First-principles data

crystal  symmetry  method  result
Ni  -  SCAN  volume of the conventional unit cell 41.37 Å³; number of atoms in the cell 4; volume per atom 10.34 Å³
monoclinic GaSb$_3$SeTe$_5$  No. 6  rev-vdW-DF2  volume of the conventional unit cell (Z = 1) 317.3 Å³; volume per atom 31.73 Å³
CrMo3O12  Pm  rVV10  volume of the conventional unit cell 202.7 Å³; number of formula units Z 1; volume per atom 12.67 Å³
rhombohedral Al$_5$Ni$_2$  No. 166  EAM (force field)  volume of the conventional unit cell (hexagonal axes, Z = 3) 290.6 Å³
rhombohedral ZnCd$_2$CaTe$_4$  No. 160  DFT (LDA)  volume of the conventional unit cell (hexagonal axes, 24 atoms) 807.5 Å³; volume per atom 33.65 Å³
monoclinic TiCuO$_2$  No. 12  r2SCAN+U  volume of the conventional unit cell (Z = 2) 96.00 Å³
orthorhombic ZnPtTi  No. 63  DFT-r2SCAN  volume of the conventional unit cell (12 atoms) 184.2 Å³
orthorhombic Ti$_3$O$_3$N$_2$  No. 38  DFT-HSE06  volume of the conventional unit cell (32 atoms) 359.7 Å³
tetragonal Nb$_2$TaGe$_2$  No. 127  DFT-r2SCAN  volume of the conventional unit cell (10 atoms) 166.2 Å³
orthorhombic HfSc$_3$CsGeN$_3$  No. 63  DFT-r2SCAN  volume of the conventional unit cell 662.0 Å³; number of atoms in the cell 36; volume per atom 18.39 Å³
hexagonal ZnCuLi$_4$Si$_2$  No. 187  DFT-r2SCAN  volume of the conventional unit cell 121.4 Å³; number of formula units Z 1
trigonal K$_2$FrBr$_3$  No. 164  r2SCAN+rVV10  volume of the conventional unit cell 236.2 Å³; number of formula units Z 1
trigonal Sb$_4$TeSe$_3$I$_4$  No. 156  r2SCAN+D4  volume of the conventional unit cell 410.8 Å³; number of atoms in the cell 12; volume per atom 34.24 Å³
YPt5As  P4/mmm  PET-OMat-S (machine-learned potential)  volume of the conventional unit cell 121.5 Å³; number of formula units Z 1
monoclinic Ba$_2$SiSe$_3$S$_2$  No. 8  MACE-MPA-0 (machine-learned potential)  volume of the conventional unit cell 484.8 Å³; number of formula units Z 2
monoclinic TiSiO$_4$  No. 12  DFT-r2SCAN  volume of the conventional unit cell (Z = 4) 239.7 Å³; volume per atom 9.986 Å³
NiAs-type PbPt  -  DFT-PBEsol  volume of the conventional unit cell 87.78 Å³; number of atoms in the cell 4; volume per atom 21.94 Å³
cubic InCl  No. 225  r2SCAN+rVV10  volume of the conventional unit cell (Z = 4) 252.3 Å³
rhombohedral Pt$_4$SrO$_8$  No. 166  DFT-PBEsol  volume of the conventional unit cell (hexagonal axes, Z = 3) 596.4 Å³
tetragonal Ti$_4$GeSb$_2$  No. 140  DFT-r2SCAN  volume of the conventional unit cell (28 atoms) 532.6 Å³; volume per atom 19.02 Å³
Sc4As2PSe  P4/mmm  DFT-PBEsol  volume of the conventional unit cell 154.2 Å³; number of atoms in the cell 8
BaHf12P15  P-62m  DFT-r2SCAN  volume of the conventional unit cell (Z = 1) 603.1 Å³; volume per atom 21.54 Å³
cubic BiNaCs$_2$Cl$_6$  No. 225  PET-OMat-S+D3(BJ) (machine-learned potential)  volume of the conventional unit cell 1284 Å³; number of atoms in the cell 40
LaIn3  Pm-3m  DFT-PBEsol  volume of the conventional unit cell 104.2 Å³; number of atoms in the cell 4
tetragonal C$_{24}$H$_{20}$BNa  No. 121  r2SCAN+rVV10  volume of the conventional unit cell 915.4 Å³; number of formula units Z 2
In5GaAlN7  R3m  DFT-PBEsol  volume of the conventional unit cell (hexagonal axes) 483.3 Å³; number of atoms in the cell 42; volume per atom 11.51 Å³
monoclinic LaCsP$_4$O$_{12}$  No. 4  SCAN  volume of the conventional unit cell 588.2 Å³; number of formula units Z 2; volume per atom 16.34 Å³
monoclinic Zn$_2$Mg$_3$Y$_2$  No. 12  DFT-r2SCAN  volume of the conventional unit cell 322.8 Å³; number of atoms in the cell 14
C3HBN  P-3m1  r2SCAN+rVV10  volume of the conventional unit cell (12 atoms) 83.64 Å³
Mg2Cd2S3Se  R3m  DFT-PBEsol  volume of the conventional unit cell (hexagonal axes, 24 atoms) 586.6 Å³; volume per atom 24.44 Å³
TaNbN2  P321  DFT-PBEsol  volume of the conventional unit cell 134.8 Å³; number of formula units Z 3
tetragonal CdCuO$_2$  No. 123  r2SCAN+U  volume of the conventional unit cell 45.92 Å³; number of atoms in the cell 4